{"formula": "CrLaAsO", "sg": "#129", "xc": "r²SCAN", "volume of the conventional unit cell [Å³]": 151.2, "number of formula units Z": 2}